{"formula": "Mg3 O14 P4 Sr1", "sg": "P2₁/c, No. 14", "xc": "r²SCAN shifted to the HSE06 gap", "direct absorption onset at α = 1 μm⁻¹ [eV]": 8.18, "calculated onset–gap separation (E_onset − E_gap) [eV]": 0.88, "direct absorption onset at α = 10 μm⁻¹ [eV]": 9.16, "absorption coefficient at 589 nm from direct transitions [per μm]": 0.00, "ideal solar cell efficiency for a 0.5 μm thick absorber with direct absorption only [%]": 0.0}
{"formula": "Cl2 H1 Li1", "sg": "Cm, No. 8", "xc": "r²SCAN+rVV10 shifted to the HSE06 gap", "direct absorption onset at α = 1 μm⁻¹ [eV]": 7.23, "calculated onset–gap separation (E_onset − E_gap) [eV]": 0.03, "direct absorption onset at α = 10 μm⁻¹ [eV]": 7.63, "absorption coefficient at 589 nm from direct transitions [per μm]": 0.00, "ideal solar cell efficiency for a 0.5 μm thick absorber with direct absorption only [%]": 0.0}
{"formula": "CsCaInO3", "sg": "Cmcm", "xc": "r²SCAN shifted to the HSE06 gap", "direct absorption onset at α = 1 μm⁻¹ [eV]": 4.06, "calculated onset–gap separation (E_onset − E_gap) [eV]": 0.39, "direct absorption onset at α = 10 μm⁻¹ [eV]": 5.02, "absorption coefficient at 589 nm from direct transitions [per μm]": 0.00, "ideal solar cell efficiency for a 0.5 μm thick absorber with direct absorption only [%]": 0.0}
{"formula": "NaPbBr2Cl", "sg": "Cmcm", "xc": "r²SCAN shifted to the HSE06 gap+SOC", "direct absorption onset at α = 1 μm⁻¹ [eV]": 3.84, "calculated onset–gap separation (E_onset − E_gap) [eV]": 0.20, "direct absorption onset at α = 10 μm⁻¹ [eV]": 3.99, "absorption coefficient at 589 nm from direct transitions [per μm]": 0.00, "ideal solar cell efficiency for a 0.5 μm thick absorber with direct absorption only [%]": 0.2}
{"formula": "Ca1 Cl4 Cs1 K1", "sg": "I4mm, No. 107", "xc": "r²SCAN+rVV10 shifted to the HSE06 gap", "direct absorption onset at α = 1 μm⁻¹ [eV]": 6.45, "calculated onset–gap separation (E_onset − E_gap) [eV]": 0.14, "direct absorption onset at α = 10 μm⁻¹ [eV]": 7.19, "absorption coefficient at 589 nm from direct transitions [per μm]": 0.00, "ideal solar cell efficiency for a 0.5 μm thick absorber with direct absorption only [%]": 0.0}
{"formula": "Cu10MgO2(PO4)6", "sg": "P-1", "xc": "r²SCAN shifted to the HSE06 gap", "direct absorption onset at α = 1 μm⁻¹ [eV]": 3.70, "calculated onset–gap separation (E_onset − E_gap) [eV]": 0.02, "direct absorption onset at α = 10 μm⁻¹ [eV]": 3.88, "absorption coefficient at 589 nm from direct transitions [per μm]": 0.00, "ideal solar cell efficiency for a 0.5 μm thick absorber with direct absorption only [%]": 0.6}
{"formula": "Cl6 Na2 Rb1 Y1", "sg": "R3, No. 146", "xc": "r²SCAN+rVV10 shifted to the HSE06 gap", "direct absorption onset at α = 1 μm⁻¹ [eV]": 6.75, "calculated onset–gap separation (E_onset − E_gap) [eV]": 0.01, "direct absorption onset at α = 10 μm⁻¹ [eV]": 6.83, "absorption coefficient at 589 nm from direct transitions [per μm]": 0.00, "ideal solar cell efficiency for a 0.5 μm thick absorber with direct absorption only [%]": 0.0}
{"formula": "BaCu₂(PO₄)₂·H₂O", "sg": "P2₁2₁2₁, No. 19", "xc": "r²SCAN shifted to the HSE06 gap", "direct absorption onset at α = 1 μm⁻¹ [eV]": 4.07, "calculated onset–gap separation (E_onset − E_gap) [eV]": 0.07, "direct absorption onset at α = 10 μm⁻¹ [eV]": 4.18, "absorption coefficient at 589 nm from direct transitions [per μm]": 0.00, "ideal solar cell efficiency for a 0.5 μm thick absorber with direct absorption only [%]": 0.0}
{"formula": "monoclinic KGW", "xc": "r²SCAN shifted to the HSE06 gap", "direct absorption onset at α = 1 μm⁻¹ [eV]": 5.32, "calculated onset–gap separation (E_onset − E_gap) [eV]": 0.10, "direct absorption onset at α = 10 μm⁻¹ [eV]": 5.46, "absorption coefficient at 589 nm from direct transitions [per μm]": 0.00, "ideal solar cell efficiency for a 0.5 μm thick absorber with direct absorption only [%]": 0.0}
{"formula": "Li2BaS2", "sg": "I4/mmm", "xc": "r²SCAN shifted to the HSE06 gap", "direct absorption onset at α = 1 μm⁻¹ [eV]": 3.27, "calculated onset–gap separation (E_onset − E_gap) [eV]": 0.32, "direct absorption onset at α = 10 μm⁻¹ [eV]": 4.22, "absorption coefficient at 589 nm from direct transitions [per μm]": 0.00, "ideal solar cell efficiency for a 0.5 μm thick absorber with direct absorption only [%]": 2.2}
{"formula": "CsNaCdCl4", "sg": "P21/m", "xc": "r²SCAN+rVV10 shifted to the HSE06 gap", "direct absorption onset at α = 1 μm⁻¹ [eV]": 5.32, "calculated onset–gap separation (E_onset − E_gap) [eV]": 0.06, "direct absorption onset at α = 10 μm⁻¹ [eV]": 5.86, "absorption coefficient at 589 nm from direct transitions [per μm]": 0.00, "ideal solar cell efficiency for a 0.5 μm thick absorber with direct absorption only [%]": 0.0}
{"formula": "Ca2 Fe3 O24 P6 Sb1", "sg": "R3, No. 146", "xc": "r²SCAN+U shifted to the HSE06 gap", "direct absorption onset at α = 1 μm⁻¹ [eV]": 4.10, "calculated onset–gap separation (E_onset − E_gap) [eV]": 0.17, "direct absorption onset at α = 10 μm⁻¹ [eV]": 4.41, "absorption coefficient at 589 nm from direct transitions [per μm]": 0.00, "ideal solar cell efficiency for a 0.5 μm thick absorber with direct absorption only [%]": 0.0}
{"formula": "Br4 Cl3 Cs3 Sr2", "sg": "Imm2, No. 44", "xc": "r²SCAN+rVV10 shifted to the HSE06 gap", "direct absorption onset at α = 1 μm⁻¹ [eV]": 5.77, "calculated onset–gap separation (E_onset − E_gap) [eV]": 0.10, "direct absorption onset at α = 10 μm⁻¹ [eV]": 6.71, "absorption coefficient at 589 nm from direct transitions [per μm]": 0.00, "ideal solar cell efficiency for a 0.5 μm thick absorber with direct absorption only [%]": 0.0}
{"formula": "Cl6 N1 Y3", "sg": "P1̄, No. 2", "xc": "r²SCAN shifted to the HSE06 gap", "direct absorption onset at α = 1 μm⁻¹ [eV]": 5.05, "calculated onset–gap separation (E_onset − E_gap) [eV]": 0.09, "direct absorption onset at α = 10 μm⁻¹ [eV]": 5.32, "absorption coefficient at 589 nm from direct transitions [per μm]": 0.00, "ideal solar cell efficiency for a 0.5 μm thick absorber with direct absorption only [%]": 0.0}
{"formula": "Ba1 Cu2 O8 P2", "sg": "P1̄, No. 2", "xc": "r²SCAN shifted to the HSE06 gap", "direct absorption onset at α = 1 μm⁻¹ [eV]": 4.00, "calculated onset–gap separation (E_onset − E_gap) [eV]": 0.03, "direct absorption onset at α = 10 μm⁻¹ [eV]": 4.35, "absorption coefficient at 589 nm from direct transitions [per μm]": 0.00, "ideal solar cell efficiency for a 0.5 μm thick absorber with direct absorption only [%]": 0.0}
{"formula": "Cs2 H4 Ni1", "sg": "I4/mmm, No. 139", "xc": "r²SCAN shifted to the HSE06 gap", "direct absorption onset at α = 1 μm⁻¹ [eV]": 2.89, "calculated onset–gap separation (E_onset − E_gap) [eV]": 0.15, "direct absorption onset at α = 10 μm⁻¹ [eV]": 3.55, "absorption coefficient at 589 nm from direct transitions [per μm]": 0.00, "ideal solar cell efficiency for a 0.5 μm thick absorber with direct absorption only [%]": 5.5}
{"formula": "Ag2 B2 Hf1 O6", "sg": "C2/m, No. 12", "xc": "r²SCAN shifted to the HSE06 gap", "direct absorption onset at α = 1 μm⁻¹ [eV]": 3.86, "calculated onset–gap separation (E_onset − E_gap) [eV]": 0.91, "direct absorption onset at α = 10 μm⁻¹ [eV]": 5.42, "absorption coefficient at 589 nm from direct transitions [per μm]": 0.00, "ideal solar cell efficiency for a 0.5 μm thick absorber with direct absorption only [%]": 0.5}
{"formula": "Ge1 In1 Nb1 O6", "sg": "P4₂nm, No. 102", "xc": "r²SCAN shifted to the HSE06 gap", "direct absorption onset at α = 1 μm⁻¹ [eV]": 4.51, "calculated onset–gap separation (E_onset − E_gap) [eV]": 0.78, "direct absorption onset at α = 10 μm⁻¹ [eV]": 5.06, "absorption coefficient at 589 nm from direct transitions [per μm]": 0.00, "ideal solar cell efficiency for a 0.5 μm thick absorber with direct absorption only [%]": 0.0}
{"formula": "Br5 Mn1 Sr1 Tl1", "sg": "C2/c, No. 15", "xc": "r²SCAN+U+rVV10 shifted to the HSE06 gap", "direct absorption onset at α = 1 μm⁻¹ [eV]": 4.99, "calculated onset–gap separation (E_onset − E_gap) [eV]": 0.05, "direct absorption onset at α = 10 μm⁻¹ [eV]": 5.24, "absorption coefficient at 589 nm from direct transitions [per μm]": 0.00, "ideal solar cell efficiency for a 0.5 μm thick absorber with direct absorption only [%]": 0.0}
{"formula": "C₅H₅N₃OS", "sg": "P2₁/c, No. 14", "xc": "r²SCAN+rVV10 shifted to the HSE06 gap", "direct absorption onset at α = 1 μm⁻¹ [eV]": 4.21, "calculated onset–gap separation (E_onset − E_gap) [eV]": 0.01, "direct absorption onset at α = 10 μm⁻¹ [eV]": 4.73, "absorption coefficient at 589 nm from direct transitions [per μm]": 0.00, "ideal solar cell efficiency for a 0.5 μm thick absorber with direct absorption only [%]": 0.0}
{"formula": "magnesium sulfide", "sg": "P6₃mc, No. 186", "xc": "r²SCAN shifted to the HSE06 gap", "direct absorption onset at α = 1 μm⁻¹ [eV]": 4.58, "calculated onset–gap separation (E_onset − E_gap) [eV]": 0.05, "direct absorption onset at α = 10 μm⁻¹ [eV]": 5.53, "absorption coefficient at 589 nm from direct transitions [per μm]": 0.00, "ideal solar cell efficiency for a 0.5 μm thick absorber with direct absorption only [%]": 0.0}
{"formula": "Cs2 Ge1 O12 W3", "sg": "C2, No. 5", "xc": "r²SCAN shifted to the HSE06 gap", "direct absorption onset at α = 1 μm⁻¹ [eV]": 4.36, "calculated onset–gap separation (E_onset − E_gap) [eV]": 0.21, "direct absorption onset at α = 10 μm⁻¹ [eV]": 4.89, "absorption coefficient at 589 nm from direct transitions [per μm]": 0.00, "ideal solar cell efficiency for a 0.5 μm thick absorber with direct absorption only [%]": 0.0}
{"formula": "Er1 O4 Tb1", "sg": "Cm, No. 8", "xc": "r²SCAN shifted to the HSE06 gap", "remark": "4f levels left out", "direct absorption onset at α = 1 μm⁻¹ [eV]": 5.99, "calculated onset–gap separation (E_onset − E_gap) [eV]": 0.27, "direct absorption onset at α = 10 μm⁻¹ [eV]": 6.11, "absorption coefficient at 589 nm from direct transitions [per μm]": 0.00, "ideal solar cell efficiency for a 0.5 μm thick absorber with direct absorption only [%]": 0.0}
{"formula": "F1 O2 Sb1", "sg": "Cc, No. 9", "xc": "r²SCAN shifted to the HSE06 gap", "direct absorption onset at α = 1 μm⁻¹ [eV]": 3.46, "calculated onset–gap separation (E_onset − E_gap) [eV]": 0.23, "direct absorption onset at α = 10 μm⁻¹ [eV]": 4.25, "absorption coefficient at 589 nm from direct transitions [per μm]": 0.00, "ideal solar cell efficiency for a 0.5 μm thick absorber with direct absorption only [%]": 1.5}
{"formula": "Ca1 Ga1 Nb1 O5", "sg": "C2/c, No. 15", "xc": "r²SCAN shifted to the HSE06 gap", "direct absorption onset at α = 1 μm⁻¹ [eV]": 4.89, "calculated onset–gap separation (E_onset − E_gap) [eV]": 0.34, "direct absorption onset at α = 10 μm⁻¹ [eV]": 5.31, "absorption coefficient at 589 nm from direct transitions [per μm]": 0.00, "ideal solar cell efficiency for a 0.5 μm thick absorber with direct absorption only [%]": 0.0}
{"formula": "C1 O4 Sn2", "sg": "P2₁2₁2₁, No. 19", "xc": "r²SCAN shifted to the HSE06 gap", "direct absorption onset at α = 1 μm⁻¹ [eV]": 4.33, "calculated onset–gap separation (E_onset − E_gap) [eV]": 0.21, "direct absorption onset at α = 10 μm⁻¹ [eV]": 4.36, "absorption coefficient at 589 nm from direct transitions [per μm]": 0.00, "ideal solar cell efficiency for a 0.5 μm thick absorber with direct absorption only [%]": 0.0}
{"formula": "C₃₂H₃₆N₈O₂Tl₂", "sg": "P1̄, No. 2", "xc": "r²SCAN+rVV10 shifted to the HSE06 gap", "direct absorption onset at α = 1 μm⁻¹ [eV]": 5.42, "calculated onset–gap separation (E_onset − E_gap) [eV]": 0.01, "direct absorption onset at α = 10 μm⁻¹ [eV]": 5.47, "absorption coefficient at 589 nm from direct transitions [per μm]": 0.00, "ideal solar cell efficiency for a 0.5 μm thick absorber with direct absorption only [%]": 0.0}
{"formula": "O11 Se3 V2", "sg": "P2₁/c, No. 14", "xc": "r²SCAN shifted to the HSE06 gap", "direct absorption onset at α = 1 μm⁻¹ [eV]": 3.42, "calculated onset–gap separation (E_onset − E_gap) [eV]": 0.09, "direct absorption onset at α = 10 μm⁻¹ [eV]": 3.59, "absorption coefficient at 589 nm from direct transitions [per μm]": 0.00, "ideal solar cell efficiency for a 0.5 μm thick absorber with direct absorption only [%]": 1.6}
{"formula": "Cs3 F7 Mn1", "sg": "P4/mbm, No. 127", "xc": "r²SCAN+U shifted to the HSE06 gap", "direct absorption onset at α = 1 μm⁻¹ [eV]": 5.60, "calculated onset–gap separation (E_onset − E_gap) [eV]": 1.57, "direct absorption onset at α = 10 μm⁻¹ [eV]": 6.29, "absorption coefficient at 589 nm from direct transitions [per μm]": 0.00, "ideal solar cell efficiency for a 0.5 μm thick absorber with direct absorption only [%]": 0.0}
{"formula": "TlCdAlF6", "sg": "Imma", "xc": "r²SCAN shifted to the HSE06 gap", "direct absorption onset at α = 1 μm⁻¹ [eV]": 6.22, "calculated onset–gap separation (E_onset − E_gap) [eV]": 0.20, "direct absorption onset at α = 10 μm⁻¹ [eV]": 6.32, "absorption coefficient at 589 nm from direct transitions [per μm]": 0.00, "ideal solar cell efficiency for a 0.5 μm thick absorber with direct absorption only [%]": 0.0}
{"formula": "Bi2 Ga1 O6 Sc1", "sg": "P2₁/c, No. 14", "xc": "r²SCAN shifted to the HSE06 gap+SOC", "direct absorption onset at α = 1 μm⁻¹ [eV]": 3.46, "calculated onset–gap separation (E_onset − E_gap) [eV]": 0.12, "direct absorption onset at α = 10 μm⁻¹ [eV]": 3.67, "absorption coefficient at 589 nm from direct transitions [per μm]": 0.00, "ideal solar cell efficiency for a 0.5 μm thick absorber with direct absorption only [%]": 1.3}
{"formula": "Mg1 O6 Te1 Ti1", "sg": "P3̄1c, No. 163", "xc": "r²SCAN shifted to the HSE06 gap", "direct absorption onset at α = 1 μm⁻¹ [eV]": 4.53, "calculated onset–gap separation (E_onset − E_gap) [eV]": 0.29, "direct absorption onset at α = 10 μm⁻¹ [eV]": 4.64, "absorption coefficient at 589 nm from direct transitions [per μm]": 0.00, "ideal solar cell efficiency for a 0.5 μm thick absorber with direct absorption only [%]": 0.0}